Simulation summary

Nb<sub>2</sub>Co<sub>5</sub>Ni in Cmmm, orthorhombic by PBEsol -> unit-cell volume (16 atoms) 188.5 Å³
PdAu<sub>3</sub> in P-6m2, hexagonal by r2SCAN+rVV10 -> unit cell volume 67.00 Å³, number of atoms in the cell 4
Ga<sub>3</sub>PSe<sub>3</sub> in Cmc2<sub>1</sub>, orthorhombic by r2SCAN -> unit-cell volume 658.6 Å³, number of formula units Z 4, volume per atom 23.52 Å³
Mn<sub>2</sub>Ni<sub>5</sub>Co in P3m1, trigonal by MEAM (force field) -> conventional cell volume (8 atoms) 90.51 Å³
GaAlIn2O6 in R3 by SevenNet-l3i5 (machine-learned potential) -> unit cell volume (hexagonal axes) 330.9 Å³, number of atoms in the cell 30, volume per atom 11.03 Å³
BaFeAsO<sub>6</sub> in P312, trigonal by HSE06 (remark: not the ground state) -> unit cell volume 120.5 Å³, number of formula units Z 1
BaCaCu in P6<sub>3</sub>/mmc, hexagonal by r2SCAN -> volume of the conventional unit cell 455.3 Å³, number of formula units Z 4
GeSc<sub>2</sub>SeTe<sub>3</sub> in Imm2, orthorhombic by PBEsol -> cell volume 372.7 Å³, number of atoms in the cell 14, volume per atom 26.62 Å³